Formula & Symmetry & System & Method & Result \\
\hline
NbTa11 & #65 & - & r2SCAN & theoretical band gap in the presence of spin-orbit coupling 0.00 eV \\
Ca3Ge2O7 & #36 & (1 0 0) surface plane & r2SCAN & surface energy γ 0.91 J m-2 \\